crystal & space group & functional & size of the largest magnetic moment inside any nickel atomic sphere [μB] \\
\hline
NiTeO₂ & #1 & HSE06 & 1.63 \\